First-principles data

Compound, Symmetry, Functional, Mean interatomic distance between bromine and its 2 nearest neighbouring atoms [Å]
Pb₄Sr₂O₄BrCl₃, "P1, triclinic", r2SCAN+rVV10, 3.015